Task: estimate the r²SCAN result for Y₃NiAl₃Ge₂ (space group P6̄2m).
Answer: superconducting temperature at other mu star (0.10) 0.93 K and superconducting temperature at other mu star (0.16) 0.13 K

Q: What does r²SCAN give for CaCu₄P₂ (space group P4₂/mnm)?
A: The superconducting temperature at other mu star (0.10) is 0.00 K and the superconducting temperature at other mu star (0.16) is 0.00 K.

Task: estimate the r²SCAN result for Ti₄GeSi₇ (space group I2₁2₁2₁).
Answer: superconducting temperature at other mu star (0.10) 0.17 K and superconducting temperature at other mu star (0.16) 0.00 K

Task: estimate the r²SCAN result for Ni₃Si (space group Pm3̄m).
Answer: superconducting temperature at other mu star (0.10) 0.00 K and superconducting temperature at other mu star (0.16) 0.00 K

Q: What does r²SCAN give for YNiAl₄ (space group Cmcm)?
A: The superconducting temperature at other mu star (0.10) is 0.25 K and the superconducting temperature at other mu star (0.16) is 0.00 K.

Q: What does r²SCAN give for CaZn₂Al₂ (space group I4/mmm)?
A: The superconducting temperature at other mu star (0.10) is 0.17 K and the superconducting temperature at other mu star (0.16) is 0.00 K.

Task: estimate the r²SCAN result for TiGe (space group Cmcm).
Answer: superconducting temperature at other mu star (0.10) 0.11 K and superconducting temperature at other mu star (0.16) 0.00 K

Q: What does r²SCAN give for HfCuGe (space group I4/mmm)?
A: The superconducting temperature at other mu star (0.10) is 0.00 K and the superconducting temperature at other mu star (0.16) is 0.00 K.

Task: estimate the r²SCAN result for BaNi2Ga (space group R-3m).
Answer: superconducting temperature at other mu star (0.10) 0.00 K and superconducting temperature at other mu star (0.16) 0.00 K

Task: estimate the r²SCAN result for NbCu₂ (space group P6/mmm).
Answer: superconducting temperature at other mu star (0.10) 0.00 K and superconducting temperature at other mu star (0.16) 0.00 K

Q: What does r²SCAN give for HfNiAu (space group I4mm)?
A: The superconducting temperature at other mu star (0.10) is 0.00 K and the superconducting temperature at other mu star (0.16) is 0.00 K.

Task: estimate the r²SCAN result for Nb₄NiSi (space group P4/mcc).
Answer: superconducting temperature at other mu star (0.10) 5.5 K and superconducting temperature at other mu star (0.16) 2.6 K